According to vdW-DF2, Ta7Co (I4/mmm) has a conventional cell volume (Z = 2) of 293.3 Å³.